Crystal & Space group & System & Functional & Remark & Result \\
\hline
Sn$_3$Co$_2$S$_3$ & R$\bar{3}$ & - & r2SCAN & - & hole mass (in the ab plane) 0.32 m_e; hole mass (along c) 0.26 m_e \\
Zn$_2$SeO$_3$F$_2$ & Pnma & - & r2SCAN & - & rms displacement at 298 K (O, a) 0.104 Å; rms displacement at 298 K (O, b) 0.080 Å; rms displacement at 298 K (O, c) 0.102 Å; rms displacement at 298 K (F, a) 0.086 Å; rms displacement at 298 K (F, b) 0.119 Å; rms displacement at 298 K (F, c) 0.097 Å \\
amorphous O$_{0.5714}$In$_{0.1429}$Ga$_{0.1429}$Zn$_{0.1429}$ & - & point defect $\mathrm{Vac_{Ga}}$, mean over sites & HSE06 & this method missed its lab check; a learned potential made the glass; often inside a band & vertical level above valence band (charge -2 to -3) 3.08 eV; vertical level below conduction band (charge -2 to -3) -0.39 eV \\
α-KHF2 & I4/mcm & K vacancy & r²SCAN with HSE06 band edges & further charges may be stable & unpaired electrons (charge 0) 1; unpaired electrons (charge -1) 0.00 \\